Computed values

Formula  Symmetry  System  Functional  Remark  E_form [eV per atom]  observed
Ga3Rh2Mg2  C2/m, #12  -  r2SCAN  -  -0.57  -
IrOsTi3  I4mm, #107  nonmagnetic calculation  r2SCAN  -  -0.77  -
TlBiS2 (thallium bismuth sulfide)  R-3m, #166  -  PBE  -  -0.43  -
Ga2InAg3S6  C2/m, #12  -  PBEsol  doubtful: it relaxed to a cell whose proportions differ from the given one's by over 8%  -0.40  -
B11 TiAu  P4/nmm  -  BLYP  -  -0.45  -
Ti2Pd3  Cmcm  -  r2SCAN  -  -0.62  -
La2RhBi4  P-4m2  -  r²SCAN+rVV10  -  -0.77  -
C8H5NiS3Se2  P2_1, #4  -  r²SCAN+rVV10  -  0.15  -
CuAlCl4  I-4  -  vdW-DF-cx  -  -1.32  -
ScMgCsF6  Imma, #74  -  r2SCAN  -  -3.89  -
AuRuTaMg  F-43m, #216  -  LDA  -  -0.13  -
LiNi2P2  I4/mmm  -  r2SCAN  -  -0.65  -
AlCo  Pnma  -  optB88-vdW  doubtful: it includes the strain energy of another functional's geometry  -0.39  AlCo (CsCl type, Pm-3m): formation enthalpy = -26.4 kcal/mol
AlLaMgO4  Aem2, #39  -  MACE-MPA-0 (machine-learned potential)  -  -3.04  -
K7CaGd2B15O30  R32  -  r2SCAN  -  -2.72  -
NaAsTe2  I4_1md, #109  -  r2SCAN  -  -0.39  -
AuCs2H5  I4mm, #107  -  HSE06  -  -0.16  -
Pd4CoFe3  C2/m, #12  -  r2SCAN  -  -0.10  -
Bi3TcO7  P21  -  r2SCAN  -  -1.38  -
ZrSc2Ti3Sn3  Amm2  -  HSE06  -  -0.46  -
AgBaB9O15  R3c, #161  -  r2SCAN  -  -2.56  -
C2INO  P-1, #2  -  LDA  -  0.05  -
In4AlAs4Sb  R3m  -  r²SCAN+D4  -  -0.36  -
La3SrAs4  P2/c, #13  -  r²SCAN+rVV10  -  -1.63  -
Cs2HgCl4 (cesium tetrachloromercurate)  Pnma, #62  -  HSE06+D3  -  -1.68  -
Cd3SiO5 (tricadmium silicate)  P4/nmm, #129  -  r2SCAN  -  -1.89  -
RhFeCoO4  P4_122, #91  -  r²SCAN+U  -  -1.36  -
La3Zn3Ga2  Cmcm  -  r2SCAN  -  -0.53  -
AlAuO2  I-42d, #122  -  r2SCAN  -  -1.80  -
Pt2Ag3NiIr  Cm, #8  -  LDA  doubtful: it includes the strain energy of another functional's geometry  0.26  -
Hf2SnS2Se4  C2, #5  -  HSE06+D3(BJ)  -  -1.21  -
InTl2KBr4  P2/m, #10  -  r²SCAN+rVV10  -  -1.12  -